GGA-PBE run on V2OSeI2 (space group P4mm) finished: cell volume V = 148.2 Å³, number of atoms in the cell = 6